Calculated properties

monoclinic SrCa5 in No. 8; r2SCAN meta-GGA; nearest-neighbour spacing d(Ca–Ca): 3.89 Å
Ti3Rh2Pt2 in C2/m; r2SCAN meta-GGA; shortest Ti–Rh bond length: 2.57 Å; shortest Ti–Pt bond length: 2.62 Å
orthorhombic Ta2Rh3Ir3 in No. 47; r2SCAN meta-GGA; shortest Ta–Ir bond length: 2.73 Å; shortest Rh–Ir bond length: 2.74 Å; nearest-neighbour spacing d(Rh–Rh): 2.74 Å
monoclinic Cm3SiS6Cl in No. 4; r2SCAN meta-GGA; shortest Si–S bond length: 2.10 Å; dNN(Cm–S): 2.72 Å; dNN(Cm–Cl): 2.86 Å
orthorhombic TiTa2Ir3 in No. 65; r2SCAN meta-GGA; shortest Ti–Ir bond length: 2.67 Å; shortest Ta–Ir bond length: 2.70 Å
Ba2NiTe4O10Cl2 in P-1; r2SCAN+U; shortest Te–O bond length: 1.85 Å; shortest Ni–O bond length: 2.05 Å; shortest Ni–Cl bond length: 2.48 Å; shortest Ba–O bond length: 2.70 Å
Rb3Ca(AsO4)2 in C2/m; r2SCAN meta-GGA; shortest As–O bond length: 1.69 Å; shortest Ca–O bond length: 2.33 Å; shortest Rb–O bond length: 2.76 Å
Cs2Na2ThO4 in C2/m; r2SCAN meta-GGA; shortest Th–O bond length: 2.29 Å; shortest Na–O bond length: 2.31 Å; shortest Cs–O bond length: 2.92 Å
tetragonal K4CuPu3O12 in No. 139; r2SCAN+U; shortest Pu–O bond length: 1.86 Å; shortest Cu–O bond length: 2.12 Å; shortest K–O bond length: 2.92 Å
hexagonal YZn3P3 in No. 194; r2SCAN meta-GGA; shortest Zn–P bond length: 2.29 Å; shortest Y–P bond length: 2.84 Å
monoclinic HfPd5 in No. 12; r2SCAN meta-GGA; nearest-neighbour spacing d(Pd–Pd): 2.78 Å; shortest Hf–Pd bond length: 2.79 Å
orthorhombic Ti5Mo2Rh in No. 55; r2SCAN meta-GGA; shortest Ti–Rh bond length: 2.62 Å; shortest Ti–Mo bond length: 2.63 Å
tetragonal Mg2HfFeRh4 in No. 123; r2SCAN meta-GGA; shortest Fe–Rh bond length: 2.65 Å; shortest Mg–Rh bond length: 2.65 Å; shortest Hf–Rh bond length: 2.72 Å
hexagonal Sr3N in No. 193; r2SCAN+rVV10; shortest Sr–N bond length: 2.58 Å
orthorhombic C5H8Cu2N4 in No. 33; r2SCAN+rVV10; shortest N–H bond length: 1.03 Å; shortest C–H bond length: 1.09 Å; shortest C–N bond length: 1.17 Å; shortest Cu–C bond length: 1.88 Å; shortest Cu–N bond length: 1.91 Å
triclinic K4GeSiSe6 in No. 1; r2SCAN+rVV10; shortest Si–Se bond length: 2.22 Å; shortest Ge–Se bond length: 2.30 Å; shortest K–Se bond length: 3.26 Å
tetragonal DyAg5F8 in No. 82; r2SCAN meta-GGA; shortest Dy–F bond length: 2.24 Å; shortest Ag–F bond length: 2.37 Å
orthorhombic MnTaTe5 in No. 63; r2SCAN+rVV10; shortest Mn–Te bond length: 2.67 Å; shortest Ta–Te bond length: 2.82 Å
tetragonal Sr2Ir2GaGe in No. 99; r2SCAN meta-GGA; shortest Ir–Ge bond length: 2.49 Å; shortest Ir–Ga bond length: 2.53 Å; shortest Sr–Ir bond length: 3.18 Å; shortest Sr–Ga bond length: 3.22 Å
monoclinic C14H10Br2Cu2N4 in No. 15; r2SCAN+rVV10; shortest C–H bond length: 1.08 Å; shortest C–N bond length: 1.33 Å; shortest Cu–N bond length: 1.99 Å; shortest Cu–Br bond length: 2.42 Å
tetragonal Co2PdPtSi2 in No. 99; r2SCAN meta-GGA; shortest Co–Si bond length: 2.26 Å; shortest Pd–Si bond length: 2.37 Å; shortest Pt–Si bond length: 2.39 Å
tetragonal CsTi2OTe2 in No. 123; r2SCAN+rVV10; shortest Ti–O bond length: 2.07 Å; shortest Ti–Te bond length: 2.86 Å; shortest Cs–Te bond length: 3.80 Å
hexagonal Ti4AlCN2 in No. 194; r2SCAN meta-GGA; shortest Ti–N bond length: 2.07 Å; shortest Ti–C bond length: 2.13 Å; shortest Ti–Al bond length: 2.82 Å
MnFe4Pt15 in P4/mmm; r2SCAN meta-GGA; shortest Fe–Pt bond length: 2.72 Å; nearest-neighbour spacing d(Pt–Pt): 2.73 Å; shortest Mn–Pt bond length: 2.76 Å